r2SCAN meta-GGA run on Ti5FeIr4 (P4/mmm) finished: elastic shear modulus = 87.6 GPa, Young's modulus = 231 GPa, Poisson coefficient = 0.32, crystal density = 12.1 g/cm3, hydrostatic bulk modulus = 211 GPa, A_U = 0.16
DFT-LDA run on GeBi2Se4 (R-3m), at 1 GPa finished: lowest optical-branch frequency at the BZ center (negative for an imaginary mode) = 38.34 cm-1
r2SCAN+rVV10 shifted to the HSE06 gap run on Rb3NaTe2 (Ibam) finished: long-wavelength limit of the optical refractive index n_∞ = 1.99, ε_inf = 3.94, refractive index at a wavelength of 589 nm = 2.13, Δn (long-wavelength limit) = 0.025, birefringence Δn at 589 nm = 0.030, direct absorption onset at α = 1 μm⁻¹ = 2.76 eV
r2SCAN+DMFT at 600 K with a fixed double counting run on cubic Ni3ScB (Pm-3m), double counting: fixed, bands: r2scan, kelvin: 600 finished: relative DMFT spectral weight of the magnetic ions at the poorer gap edge (taken as 0 for no gap or a gap set by a wide band) = 0.00 %
r2SCAN meta-GGA run on orthorhombic Pd5CaAs2 (Immm) finished: closest Pd–As contact distance = 2.40 Å, closest Ca–As contact distance = 3.11 Å
r2SCAN+rVV10 run on KCeFeSe3 (Cmcm) finished: net spin moment = 0.00 μ_B/atom
r2SCAN meta-GGA run on orthorhombic CrSmB4 (Pbam) finished: chromium electric field gradient (V_zz) = 2.53 ×10²¹ V/m², asymmetry parameter of the electric field gradient at Cr = 0.45, Cr NQCC (absolute value) = 9.18 MHz, highest zero-field quadrupole resonance frequency of the Cr nuclei = 4.74 MHz
r2SCAN meta-GGA run on orthorhombic AlPd5Ti4 (Pmmm) finished: computed band gap = 0.00 eV
r2SCAN+rVV10 run on tetragonal AlZn2Au6Ag (P4mm) finished: elastic shear modulus = 17 GPa, Young's modulus = 49 GPa
r2SCAN+U+rVV10 shifted to the HSE06 gap run on monoclinic K2Co(CO3)2·4H2O (P2_1/c) finished: long-wavelength limit of the optical refractive index n_∞ = 1.56, ε_inf = 2.42, refractive index at a wavelength of 589 nm = 1.57, Δn (long-wavelength limit) = 0.059, birefringence Δn at 589 nm = 0.062, V_d = 65
r2SCAN+rVV10 with HSE06 band edges run on TiS2(0001) [P-3m1]/Bi2O2Te(112) [I4/mmm] interface finished: valence band offset ΔE_v (positive if lower in Bi2O2Te) = -0.16 eV
r2SCAN+rVV10 run on orthorhombic In5Se5Br (Pmn2_1) finished: formation energy per atom = -0.69 eV atom⁻¹
r2SCAN meta-GGA run on La4Pd5Au2 (P2/m) finished: elastic tensor component C44 = 27.9 GPa, elastic tensor component C55 = 20.9 GPa, elastic tensor component C66 = 23.3 GPa, elastic tensor component C15 = -8.4 GPa, elastic tensor component C25 = 1.4 GPa, elastic tensor component C35 = -0.4 GPa
r2SCAN meta-GGA run on gamma-Mg2GeO4 finished: elastic tensor component C11 = 295 GPa, elastic tensor component C12 = 118 GPa, elastic tensor component C44 = 126 GPa [experiment: C11 = 300 GPa (spinel, single crystal, 298 K), C12 = 118 GPa (spinel, single crystal, 298 K), C44 = 126 GPa (spinel, single crystal, 298 K)]
r2SCAN+U run on Sr4NiRh3O12 (Im-3m) finished: N_4d(E_F) of Sr in states/(eV·Sr atom) = 0.055, N_3d(E_F) of Ni in states/(eV·Ni atom) = 0.055, N_4d(E_F) of Rh in states/(eV·Rh atom) = 1.01, N_2p(E_F) of O in states/(eV·O atom) = 0.18
PBE0 run on AlN, gallium-for-aluminum substitution neighboring a calcium-for-aluminum substitution (Ga_{Al}–Ca_{Al}) finished: (0/+) thermodynamic transition level above the valence band edge = 0.84 eV, (-/0) thermodynamic transition level above the valence band edge = 1.45 eV
r2SCAN meta-GGA run on orthorhombic CuLaSi3 (Cmmm) finished: spectral extent of optical hyperbolicity = 0.00 eV, average imaginary part of the interband relative permittivity (800–2500 nm) = 38
HSE06 + spin-orbit coupling run on monoclinic Sb2F7 (P2_1/m), electrons finished: maximum power factor per unit relaxation time (PF/τ) at 300 K = 9.8 ×10¹⁰ W/(m K² s), maximum power factor per unit relaxation time (PF/τ) at 600 K = 15 ×10¹⁰ W/(m K² s)
DFT-LDA run on orthorhombic AgRe3 (Cmmm) finished: lowest optical-branch frequency at the BZ center (negative for an imaginary mode) = -99.28 cm-1
r2SCAN meta-GGA run on orthorhombic ScBiO3 (Pnma), neutral bismuth vacancy (V_{Bi}), lattice site 8d, (x, y, z) = (0.13, 0.0, 0.32), μ_Bi at the Bi-rich limit finished: formation energy of the unrelaxed defect = 7.96 eV, net magnetic moment change Δμ = 1 μ_B
HSE06 hybrid DFT run on monoclinic Ga2SrO4 (100) (P2_1/c), O-terminated, with O and Ga beneath, from the bulk band edges finished: surface ionization potential (IP) = 7.47 eV
MS1 run on rhombohedral CuNO3 (R-3c), silver-for-copper substitution (Ag_{Cu}), 1 out of 8 finished: strong optical absorption onset E_onset at 10 μm⁻¹ = 0.941 eV, reflectance at 589 nm = 44.60 %, refractive index at a wavelength of 589 nm = 1.452, extinction coefficient κ (λ = 589 nm) = 2.115, refractive index at a wavelength of 193 nm = 1.459, extinction coefficient κ (λ = 193 nm) = 0.760
r2SCAN+rVV10 shifted to the HSE06 gap run on Na3Ba3Sb2As (P-62m) finished: long-wavelength limit of the optical refractive index n_∞ = 2.87, ε_inf = 8.24, refractive index at a wavelength of 589 nm = 3.60, Δn (long-wavelength limit) = 0.025, birefringence Δn at 589 nm = 0.406, direct absorption onset at α = 1 μm⁻¹ = 1.46 eV
r2SCAN+rVV10 run on Pnma Pd3B(010) on P63/mmc MoSe2(0001) finished: minimum atom–atom distance between film and substrate = 2.44 Å, interface dipole = -0.0330 eV
r2SCAN+rVV10 run on tetragonal CdCu2GeTe4 (102) (I-42m) finished: E_surf = 0.50 J/m²
r2SCAN meta-GGA run on orthorhombic Ag3Ba (Pnma) finished: barium electric field gradient (V_zz) = 5.91 ×10²¹ V/m², asymmetry parameter of the electric field gradient at Ba = 0.65, Ba NQCC (absolute value) = 33.7 MHz, highest zero-field quadrupole resonance frequency of the Ba nuclei = 18.0 MHz
r2SCAN meta-GGA run on BaZn2GaAl (I4mm) finished: plasma frequency ω_p = 5.41 eV, root-mean-square Fermi velocity = 7.74 ×10⁵ m/s, bulk resistivity × electron mean free path = 13.6 ×10⁻¹⁶ Ω m², lowest plasma frequency ω_p = 5.38 eV, plasma frequency along the direction where it is highest = 5.45 eV, figure of merit ρλ along the optimal transport axis = 13.2 ×10⁻¹⁶ Ω m²
r2SCAN+rVV10 run on monoclinic Bi2Sn5In2 (C2/m) finished: indium electric field gradient (V_zz) = -4.99 ×10²¹ V/m², asymmetry parameter of the electric field gradient at In = 0.99, In NQCC (absolute value) = 93.2 MHz, highest zero-field quadrupole resonance frequency of the In nuclei = 14.2 MHz, bismuth electric field gradient (V_zz) = -6.35 ×10²¹ V/m², asymmetry parameter of the electric field gradient at Bi = 0.38
r2SCAN+rVV10 shifted to the HSE06 gap run on triclinic CsS3 (P-1) finished: computed onset–gap separation (E_onset − E_gap) = 0.21 eV, direct absorption onset at α = 10 μm⁻¹ = 2.89 eV, direct contribution to the absorption coefficient at 589 nm = 0.00 per μm, ideal solar cell efficiency for a 0.5 μm thick absorber with direct absorption only = 7.7 %
r2SCAN meta-GGA run on cubic GaMn4V3 (110) (Im-3m) finished: E_surf = 2.02 J/m²
r2SCAN with HSE06 band edges run on tetragonal SnMgAg2S4 (P-42m), fluorine-for-sulfur substitution (F_{S}), optimal growth conditions for forming the defect (remark: further charges may be stable) finished: ΔE_f(q = +1) with the Fermi energy at the VBM = 0.81 eV, ΔE_f(q = -1) with the Fermi energy at the VBM = 2.91 eV
r2SCAN meta-GGA run on tetragonal Cu4Ti2Sc (I4/mmm) finished: net spin moment = 0.00 μ_B/atom